hybrid DFT (HSE06) run on KVOBr4 [C2] finished: theoretical smallest direct gap = 1.95 eV, theoretical E_g (with SOC) = 1.86 eV
DFT (r2SCAN) run on HfSi₂ contact to Ge(111) finished: interfacial energy = 0.731 J/m²